r2SCAN with HSE06's shift gives amorphous 34.3B2O3-14.9Na2O-29.9SiO2-20.9GeO2 (mol%) (remark: a learned potential made the glass) a calculated Tauc gap energy E_T of 6.052 eV and a n(633 nm) of 1.507. r²SCAN gives hexagonal La3ZnAlS7 (P63) a zz component of the La electric-field-gradient tensor in its principal axis system of 9.11 ×10²¹ V/m², a η_Q(La) of 0.80, a magnitude of e²qQ/h at the La site of 45.4 MHz, a highest-frequency La NQR line of 9.07 MHz, a zz component of the Zn electric-field-gradient tensor in its principal axis system of 16.2 ×10²¹ V/m² and a η_Q(Zn) of 0.00. r²SCAN gives orthorhombic BaMgInAl2 (Imm2) a zz component of the Ba electric-field-gradient tensor in its principal axis system of 4.52 ×10²¹ V/m², a η_Q(Ba) of 0.09, a magnitude of e²qQ/h at the Ba site of 25.8 MHz, a highest-frequency Ba NQR line of 12.9 MHz, a zz component of the Mg electric-field-gradient tensor in its principal axis system of -1.22 ×10²¹ V/m² and a η_Q(Mg) of 0.33. r2SCAN+rVV10 predicts that monoclinic La4BiTe2S (P2/m) has a DOS at the Fermi level (SOC included) of 0.50 per eV per atom.